DFT results

With DFT (PBEsol), we obtain for Ni2AgSn (Cmcm) a unit cell volume (Z = 4) of 227.3 Å³.

With SevenNet-l3i5 (machine-learned potential), we obtain for Co₃RhPt₂Al₈ intermetallic (Cm) a unit cell volume of 393.4 Å³ and a number of formula units Z of 2.

Calculations on TaMoN (tantalum molybdenum nitride) (R3m) with MACE-MPA-0 (machine-learned potential) yield a unit cell volume (hexagonal axes, Z = 3) of 114.6 Å³.

With r2SCAN+D3(BJ), we obtain for C₂H₁₂Al₂N₂ (P2₁/c) a unit cell volume (Z = 2) of 339.1 Å³.

With DFT (r2SCAN), we obtain for MgSnGeO₅ (C2/c) a unit cell volume of 380.6 Å³ and a number of atoms in the cell of 32.

Calculations on WAlN (tungsten aluminum nitride) (P4/nmm) with DFT (PBE) yield a unit cell volume of 75.06 Å³, a number of formula units Z of 2 and a volume per atom of 12.51 Å³.

Calculations on NaLiTa₂O₆ (sodium lithium tantalum oxide) (R32) with SevenNet-l3i5+D3(BJ) (machine-learned potential) yield a unit cell volume (hexagonal axes) of 341.1 Å³ and a number of atoms in the cell of 30.

With revPBE+D3(BJ), we obtain for BN (boron nitride) (F-43m) a unit cell volume of 46.41 Å³, a number of atoms in the cell of 8 and a volume per atom of 5.801 Å³.

With DFT (PBE), we obtain for wurtzite zinc selenide (P6₃mc) a unit cell volume of 94.49 Å³ and a number of atoms in the cell of 4.

With r2SCAN+rVV10, we obtain for C4H6O2N2 (Pc) a unit cell volume of 254.0 Å³, a number of atoms in the cell of 28 and a volume per atom of 9.070 Å³.

With DFT (r2SCAN), we obtain for NbCo₂Rh intermetallic (P4/mmm) a unit cell volume of 52.00 Å³ and a number of formula units Z of 1.

With DFT (LDA), we obtain for CuAu-ordered Ga₂PAs (P-4m2) a unit cell volume of 84.56 Å³ and a number of formula units Z of 1.

Calculations on Au₂Al₂SeS₃ (P1) with SevenNet-0 (machine-learned potential) yield a unit cell volume of 160.7 Å³ and a number of formula units Z of 1.

Calculations on MgP₂O₆ (magnesium metaphosphate) (P-31m) with DFT (PBEsol) yield a unit cell volume of 78.32 Å³ and a number of formula units Z of 1.

Calculations on Hf3ZrC4 (Pm-3m) with DFT (PBEsol) yield a unit cell volume (8 atoms) of 98.70 Å³ and a volume per atom of 12.34 Å³.

With DFT (r2SCAN), we obtain for CsMg₄As₃ (cesium magnesium arsenide) (P4/mmm) a unit cell volume (Z = 1) of 216.6 Å³.